According to HSE06, In2GaBNP3 (P1) (+1% biaxial strain in the (010) plane) has an average volume per atom of 17.7 Å³/atom.